Calculated properties

Bi<sub>2</sub>Ge<sub>2</sub>Te<sub>5</sub> (space group R3m), temperature: 600 K
functional: r2SCAN+rVV10
wavenumber below which modes carry 50% of the heat in a polycrystal with 100 nm grains: 37 cm⁻¹
wavenumber below which modes carry 90% of the heat in a polycrystal with 100 nm grains: 83 cm⁻¹

EuO₆SnTe (space group P312), 600 K
functional: r2SCAN
wavenumber below which modes carry 50% of the heat in a polycrystal with 100 nm grains: 65 cm⁻¹
wavenumber below which modes carry 90% of the heat in a polycrystal with 100 nm grains: 200 cm⁻¹

LaBS<sub>3</sub> (space group P2<sub>1</sub>/m), temperature: 300 K
functional: r2SCAN
wavenumber below which modes carry 50% of the heat in a polycrystal with 100 nm grains: 54 cm⁻¹
wavenumber below which modes carry 90% of the heat in a polycrystal with 100 nm grains: 212 cm⁻¹

cobalt niobium oxide (CoNbO<sub>4</sub>) (space group C2/m), temperature: 300 K
functional: r2SCAN+U
wavenumber below which modes carry 50% of the heat in a polycrystal with 100 nm grains: 125 cm⁻¹
wavenumber below which modes carry 90% of the heat in a polycrystal with 100 nm grains: 325 cm⁻¹

silver copper aluminum selenide (AgCuAl<sub>2</sub>Se<sub>4</sub>) (space group I-42m), temperature: 300 K
functional: r2SCAN
wavenumber below which modes carry 50% of the heat in a polycrystal with 100 nm grains: 74 cm⁻¹
wavenumber below which modes carry 90% of the heat in a polycrystal with 100 nm grains: 168 cm⁻¹

diantimony trisulfide (space group P2<sub>1</sub>/c), temperature: 600 K
functional: r2SCAN+rVV10
wavenumber below which modes carry 50% of the heat in a polycrystal with 100 nm grains: 39 cm⁻¹
wavenumber below which modes carry 90% of the heat in a polycrystal with 100 nm grains: 113 cm⁻¹

Sr3MgIrO6 (space group R-3c), at 300 K
functional: r2SCAN
wavenumber below which modes carry 50% of the heat in a polycrystal with 100 nm grains: 79 cm⁻¹
wavenumber below which modes carry 90% of the heat in a polycrystal with 100 nm grains: 261 cm⁻¹

CeRu4P12 (space group Im-3), at 300 K
functional: r2SCAN
wavenumber below which modes carry 50% of the heat in a polycrystal with 100 nm grains: 130 cm⁻¹
wavenumber below which modes carry 90% of the heat in a polycrystal with 100 nm grains: 270 cm⁻¹